Within r2SCAN meta-GGA, a sheet of ordered W₀.₅Mo₀.₅O₃ (space group Amm2) (1 layer thick) is found to have a calculated band gap of 0.3 eV. Within SCAN, AlBNAs (space group R3m) (uniaxial strain ∥ [0001]: -3%) is found to have an energy relative to the unstrained cell of 13.36 meV/atom and a uniaxial stress, positive in tension of -11.57 GPa.